Calculated properties

## BaMgAgGe₂ in I-4m2
BEEF-vdW results
atomic volume: 24.6 A^3/atom